DFT results

| formula | symmetry | method | remark | B/G | longitudinal elastic wave velocity (vl) [km s⁻¹] | shear-wave speed cs [km s⁻¹] | mean sound speed [km s⁻¹] | T_Debye [K] | minimum lattice thermal conductivity κ_min [W/m·K] |
|---|---|---|---|---|---|---|---|---|---|
| Sc₃Rh₂Ir | P3̄m1 | r2SCAN | metallic, and in good metals electrons carry most of the heat | 2.41 | 5.28 | 2.73 | 3.06 | 357 | 0.92 |
| TaMoFe₄ | F4̄3m | r2SCAN | metallic, and in good metals electrons carry most of the heat | 1.80 | 5.82 | 3.29 | 3.66 | 460 | 1.2 |
| LiMnP₃O₉ | P2₁2₁2₁ | r2SCAN+U | - | 2.03 | 6.49 | 3.54 | 3.95 | 522 | 1.5 |
| Ba₂BiAs₂ | Immm | r2SCAN+rVV10 | metallic, and in good metals electrons carry most of the heat | 2.30 | 3.27 | 1.72 | 1.92 | 181 | 0.37 |
| La₅B₂O₂N₄ | C2/m | r2SCAN | metallic, and in good metals electrons carry most of the heat | 1.85 | 5.88 | 3.30 | 3.67 | 441 | 1.1 |
| ScVPt₂Sn₂ | Pmn2₁ | r2SCAN | - | 2.29 | 4.44 | 2.33 | 2.61 | 285 | 0.68 |
| Rb₃Al₂(PO₄)₃ | Cmc2₁ | r2SCAN | - | 1.68 | 4.60 | 2.65 | 2.95 | 346 | 0.86 |
| Hf₂TiTe₄ | C2/m | r2SCAN+rVV10 | metallic, and in good metals electrons carry most of the heat | 1.49 | 3.65 | 2.17 | 2.40 | 242 | 0.51 |
| ScNiRhAu | Pmmm | r2SCAN | metallic, and in good metals electrons carry most of the heat | 2.17 | 4.95 | 2.65 | 2.96 | 358 | 0.94 |
| Mg₄P₆ON₁₂ | I4̄3m | r2SCAN | - | 1.77 | 9.62 | 5.46 | 6.07 | 801 | 2.2 |
| La₂Pd₆Ge | R3̄m | r2SCAN | metallic, and in good metals electrons carry most of the heat | 3.38 | 4.20 | 1.94 | 2.18 | 243 | 0.63 |
| CaAu₂Bi | Fm3̄m | r2SCAN | metallic, and in good metals electrons carry most of the heat | 6.87 | 2.72 | 0.95 | 1.08 | 113 | 0.32 |
| Ti₃Ni₂Zn | P4/mmm | r2SCAN | metallic, and in good metals electrons carry most of the heat | 2.83 | 5.74 | 2.82 | 3.16 | 389 | 1.1 |
| Sr3SnRuO7 | I4mm | r2SCAN | metallic, and in good metals electrons carry most of the heat | 1.85 | 6.50 | 3.64 | 4.06 | 505 | 1.3 |
| CrTa3(PO4)6 | R3 | r2SCAN+U | - | 1.45 | 5.64 | 3.39 | 3.75 | 463 | 1.2 |
| NbW₅Mo₄ | P4/mmm | r2SCAN | metallic, and in good metals electrons carry most of the heat | 2.15 | 5.65 | 3.03 | 3.38 | 399 | 1.0 |